Simulation summary

Calculations on O on As's site in chalcopyrite MgSiAs2 [I-42d] with r2SCAN with HSE06 band edges yield a zero-phonon line for hole capture in charge state -1 of 1.08 eV, an E_rel (h⁺ capture at q = -1) of 0.58 eV, an average phonon energy ⟨ħω⟩ for hole trapping at a defect of charge -1 of 25 meV, a S (Huang–Rhys, lower bound) for h⁺ capture at q = -1 of 23.6, a classical activation barrier to radiationless hole capture at a centre of charge -1 of 0.11 eV and a PL peak position for radiative hole capture by the -1 charge state of 0.50 eV.
Calculations on H vacancy in C15H10Cl2O [P-1] (site 2i at 0.39 0.85 0.26) with r2SCAN+rVV10 with HSE06 band edges (remark: further charges may be stable) yield a zero-phonon transition energy for electron capture by the q = +1 defect of 2.16 eV, a reorganisation energy λ for electron capture by a centre of charge +1 of 0.29 eV, a mean phonon energy ħω for electron capture at q = +1 of 85 meV, a vertical emission energy for radiative electron capture by the +1 state of 1.87 eV and a PL band width W(300 K) for electron capture by the +1 state of 0.38 eV.
Calculations on the point defect Au_i in sinoite (disilicon dinitride oxide) with r2SCAN with HSE06 band edges yield a zero-phonon line for hole capture in charge state 0 of 3.58 eV, an E_rel (h⁺ capture at q = 0) of 0.98 eV, an average phonon energy ⟨ħω⟩ for hole trapping at a defect of charge 0 of 65 meV, a S (Huang–Rhys, lower bound) for h⁺ capture at q = 0 of 15.0, a classical activation barrier to radiationless hole capture at a centre of charge 0 of 1.73 eV and a PL peak position for radiative hole capture by the 0 charge state of 2.60 eV.
Calculations on the point defect Ni_Si in orthorhombic Ba2Si5N8 [Pmn2_1, no. 31] (site 4b at 0.25 0.66 0.19) with r2SCAN with HSE06 band edges (remark: further charges may be stable) yield a zero-phonon line for hole capture in charge state -2 of 2.39 eV, an E_rel (h⁺ capture at q = -2) of 0.66 eV, an average phonon energy ⟨ħω⟩ for hole trapping at a defect of charge -2 of 82 meV, a S (Huang–Rhys, lower bound) for h⁺ capture at q = -2 of 8.1, a classical activation barrier to radiationless hole capture at a centre of charge -2 of 1.11 eV and a PL peak position for radiative hole capture by the -2 charge state of 1.72 eV.
With r2SCAN with HSE06 band edges, we obtain for Si on Mg's site in Na2MgSi5O12 [P2/c] (remark: further charges may be stable) a zero-phonon line for hole capture in charge state +1 of 4.31 eV, an E_rel (h⁺ capture at q = +1) of 2.33 eV, an average phonon energy ⟨ħω⟩ for hole trapping at a defect of charge +1 of 62 meV, a S (Huang–Rhys, lower bound) for h⁺ capture at q = +1 of 37.9, a classical activation barrier to radiationless hole capture at a centre of charge +1 of 0.42 eV and a PL peak position for radiative hole capture by the +1 charge state of 1.97 eV.
With r2SCAN with HSE06 band edges, we obtain for the point defect N_Ge in tetragonal GeSi3 [P-4m2, no. 115] a zero-phonon transition energy for electron capture by the q = +1 defect of 0.69 eV, a reorganisation energy λ for electron capture by a centre of charge +1 of 0.45 eV, a mean phonon energy ħω for electron capture at q = +1 of 14 meV, a lower bound on the Huang–Rhys factor S for electron capture in charge state +1 of 32.7 and a classical NMP barrier (e⁻ capture, initial charge state +1) of 0.03 eV.
With r2SCAN with HSE06 band edges, we obtain for the point defect V_N in monoclinic magnesium germanium nitride [Cm, no. 8] (site 2a at 0.44 0 0.8) (remark: further charges may be stable) a zero-phonon line for hole capture in charge state 0 of 2.54 eV, an E_rel (h⁺ capture at q = 0) of 0.59 eV, an average phonon energy ⟨ħω⟩ for hole trapping at a defect of charge 0 of 60 meV, a S (Huang–Rhys, lower bound) for h⁺ capture at q = 0 of 9.9, a classical activation barrier to radiationless hole capture at a centre of charge 0 of 1.60 eV and a PL peak position for radiative hole capture by the 0 charge state of 1.95 eV.
With DD-RSH-CAM, we obtain for the point defect La_Zr in hafnium zirconate [Cmmm, no. 65] (remark: further charges may be stable) a zero-phonon transition energy for electron capture by the q = 0 defect of 5.13 eV, a reorganisation energy λ for electron capture by a centre of charge 0 of 1.44 eV, a mean phonon energy ħω for electron capture at q = 0 of 49 meV, a lower bound on the Huang–Rhys factor S for electron capture in charge state 0 of 29.6, a classical NMP barrier (e⁻ capture, initial charge state 0) of 2.37 eV and a vertical emission energy for radiative electron capture by the 0 state of 3.69 eV.
With r2SCAN+rVV10 with HSE06 band edges, we obtain for the point defect V_S in orthorhombic Sc2TeS2 [Immm, no. 71] (remark: further charges may be stable) a zero-phonon line for hole capture in charge state +1 of 0.86 eV, an E_rel (h⁺ capture at q = +1) of 0.51 eV, an average phonon energy ⟨ħω⟩ for hole trapping at a defect of charge +1 of 27 meV, a S (Huang–Rhys, lower bound) for h⁺ capture at q = +1 of 19.0 and a classical activation barrier to radiationless hole capture at a centre of charge +1 of 0.06 eV.
With r2SCAN+rVV10 with HSE06 band edges, we obtain for the point defect C_As in orthorhombic silicon diarsenide (site 4h at 0.05 0.89 0.5) a zero-phonon transition energy for electron capture by the q = 0 defect of 1.19 eV, a reorganisation energy λ for electron capture by a centre of charge 0 of 0.20 eV, a mean phonon energy ħω for electron capture at q = 0 of 46 meV, a lower bound on the Huang–Rhys factor S for electron capture in charge state 0 of 4.3, a classical NMP barrier (e⁻ capture, initial charge state 0) of 1.23 eV and a vertical emission energy for radiative electron capture by the 0 state of 0.99 eV.
Calculations on the point defect Te_i in cubic NaPrTe2 [Fd-3m, no. 227] with r2SCAN+rVV10 with HSE06 band edges yield a zero-phonon transition energy for electron capture by the q = +2 defect of 1.08 eV, a reorganisation energy λ for electron capture by a centre of charge +2 of 0.64 eV, a vertical emission energy for radiative electron capture by the +2 state of 0.44 eV and a PL band width W(300 K) for electron capture by the +2 state of 0.43 eV.
Calculations on the point defect F_O in orthorhombic Ba2Y(CO3)2F3 [Pbcn, no. 60] (site 8d at 0.09 0.48 0.89) with r2SCAN with HSE06 band edges (remark: further charges may be stable) yield a zero-phonon line for hole capture in charge state -1 of 3.87 eV, an E_rel (h⁺ capture at q = -1) of 1.79 eV, an average phonon energy ⟨ħω⟩ for hole trapping at a defect of charge -1 of 97 meV, a classical activation barrier to radiationless hole capture at a centre of charge -1 of 0.61 eV, a PL peak position for radiative hole capture by the -1 charge state of 2.08 eV and a 300 K emission peak width (FWHM) for capture of a VBM hole by the -1 charge state of 1.00 eV.
With r2SCAN with HSE06 band edges, we obtain for the point defect N_i in rhombohedral thorium nitride fluoride [R-3m, no. 166] a zero-phonon transition energy for electron capture by the q = 0 defect of 2.28 eV, a reorganisation energy λ for electron capture by a centre of charge 0 of 1.04 eV, a mean phonon energy ħω for electron capture at q = 0 of 68 meV, a lower bound on the Huang–Rhys factor S for electron capture in charge state 0 of 15.2, a classical NMP barrier (e⁻ capture, initial charge state 0) of 0.37 eV and a vertical emission energy for radiative electron capture by the 0 state of 1.23 eV.
Calculations on the point defect In_S in monoclinic RbIn5S8 [C2/m, no. 12] (site 4i at 0.26 0 0.35) with r2SCAN with HSE06 band edges (remark: further charges may be stable) yield a zero-phonon line for hole capture in charge state +1 of 1.42 eV, an E_rel (h⁺ capture at q = +1) of 0.50 eV, an average phonon energy ⟨ħω⟩ for hole trapping at a defect of charge +1 of 25 meV, a S (Huang–Rhys, lower bound) for h⁺ capture at q = +1 of 20.5, a classical activation barrier to radiationless hole capture at a centre of charge +1 of 0.41 eV and a PL peak position for radiative hole capture by the +1 charge state of 0.91 eV.
With r2SCAN with HSE06 band edges, we obtain for the point defect Ni_Bi in sillenite-type bismuth silicon oxide a zero-phonon transition energy for electron capture by the q = 0 defect of 2.42 eV, a reorganisation energy λ for electron capture by a centre of charge 0 of 1.11 eV, a mean phonon energy ħω for electron capture at q = 0 of 57 meV, a classical NMP barrier (e⁻ capture, initial charge state 0) of 0.39 eV, a vertical emission energy for radiative electron capture by the 0 state of 1.31 eV and a PL band width W(300 K) for electron capture by the 0 state of 0.66 eV.
Calculations on the point defect N_O in monoclinic silver(I) permanganate [P2_1/c, no. 14] (site 4e at 0.42 0.62 0.84) with r2SCAN with HSE06 band edges (remark: further charges may be stable) yield a zero-phonon line for hole capture in charge state -1 of 0.93 eV, an E_rel (h⁺ capture at q = -1) of 0.08 eV, a PL peak position for radiative hole capture by the -1 charge state of 0.85 eV and a 300 K emission peak width (FWHM) for capture of a VBM hole by the -1 charge state of 0.15 eV.